Simulation summary

Q: What does PET-OMAD-S (machine-learned potential) give for LaRuSn (C2/m)?
A: The volume of the conventional unit cell is 279.3 Å³ and the number of formula units Z is 4.

Q: What does PBE give for LaCuZnSbP (P3m1)?
A: The volume of the conventional unit cell is 113.3 Å³ and the number of atoms in the cell is 5.

Q: What does r²SCAN give for Na2PdO2 (Immm)?
A: The volume of the conventional unit cell (10 atoms) is 134.5 Å³.

Task: estimate the PET-MAD-S 1.6 (machine-learned potential) result for Cd₃Zn₃S₂Se₄ (Pm).
Answer: volume of the conventional unit cell 294.2 Å³, number of atoms in the cell 12 and volume per atom 24.52 Å³

Task: estimate the PET-OMat-S (machine-learned potential) result for BaPtIrSi₂ (I4̄m2).
Answer: volume of the conventional unit cell 212.6 Å³ and number of formula units Z 2

Q: What does r²SCAN+D3(BJ) give for Zr₃S₃Se₂Te (P3m1)?
A: The volume of the conventional unit cell is 223.9 Å³ and the number of atoms in the cell is 9.

Q: What does r²SCAN give for Pd2ClF3 (P-1)?
A: The volume of the conventional unit cell is 210.6 Å³ and the number of formula units Z is 2.

Q: What does r²SCAN+rVV10 give for B₂As₄O₉ (P6₃)?
A: The volume of the conventional unit cell (Z = 2) is 453.3 Å³.